Calculated properties

Crystal & Symmetry & Method & Total (electronic + ionic) dielectric constant & experimental value \\
\hline
Ba2 Cl1 Cu1 O2 & #166 & PBEsol & 8.8 & - \\
rocksalt lithium chloride & - & LDA & 10.3 & static permittivity = 11.05 (static) \\
ordered Sc$_{0.5}$In$_{0.5}$N & #160 & PBEsol & 12.6 & - \\
Cd1 Mg1 O4 Pb2 & #6 & PBE & 11.5 & - \\